Computed values

r²SCAN+U+rVV10 predicts that KCu2TiCl8 (P-1, #2) has a magnetic transition temperature (MFA) of 265 K, a ΘCW of 233 K, a bandwidth of spin-wave excitations of 531 meV and a maximum spin-wave velocity of 15 km s⁻¹.

r2SCAN predicts that LiTcF5 (C2/c) has a magnetic transition temperature (MFA) of 77 K, a ΘCW of -77 K, a bandwidth of spin-wave excitations of 13 meV and a maximum spin-wave velocity of 7.7 km s⁻¹.

r2SCAN predicts that TaCoRuIr (Pmmm) has a magnetic transition temperature (MFA) of 367 K and a bandwidth of spin-wave excitations of 323 meV.

r2SCAN predicts that NiFeO3 (R3) has a magnetic transition temperature (MFA) of 613 K, a ΘCW of -472 K, a bandwidth of spin-wave excitations of 213 meV and an exchange stiffness of 10 pJ/m.

r²SCAN+rVV10 predicts that C20H28Cu3N4O16 (P-1, #2) has a magnetic transition temperature (MFA) of 31 K, a ΘCW of -22 K and a bandwidth of spin-wave excitations of 16 meV.

r2SCAN predicts that SrFeAuP (P4/nmm, #129) has a magnetic transition temperature (MFA) of 622 K, a ΘCW of -1070 K, a bandwidth of spin-wave excitations of 360 meV and a maximum spin-wave velocity of 110 km s⁻¹.

r2SCAN predicts that GdPd2O4 (I4_1/a, #88) has a magnetic transition temperature (MFA) of 6.8 K, a ΘCW of -6.2 K, a bandwidth of spin-wave excitations of 0.51 meV and a maximum spin-wave velocity of 0.19 km s⁻¹.

r²SCAN+U+rVV10 gives CsLiFe2Br8 (C2/m, #12) a magnetic transition temperature (MFA) of 20 K, a ΘCW of -28 K, a bandwidth of spin-wave excitations of 2.5 meV and a maximum spin-wave velocity of 2.0 km s⁻¹.

r2SCAN gives Sr3HfRuO7 (I4mm) a magnetic transition temperature (MFA) of 462 K, a ΘCW of 462 K and a bandwidth of spin-wave excitations of 321 meV.

r2SCAN predicts that Cs2Pa3UO12 (R-3m, #166) has a magnetic transition temperature (MFA) of 39 K, a ΘCW of 38 K and a bandwidth of spin-wave excitations of 388 meV.

r2SCAN predicts that ZrFeGe2 (P4/nmm, #129) has a magnetic transition temperature (MFA) of 1500 K and a ΘCW of 1500 K.

r2SCAN gives NiC2N4H2 (Pnnm) a magnetic transition temperature (MFA) of 67 K, a ΘCW of 67 K and a bandwidth of spin-wave excitations of 28 meV.

r2SCAN predicts that VTe2 (C2/m, #12) has a magnetic transition temperature (MFA) of 613 K, a ΘCW of 613 K and a bandwidth of spin-wave excitations of 439 meV.

r2SCAN gives YPd2F8 (C2/m, #12) a magnetic transition temperature (MFA) of 187 K.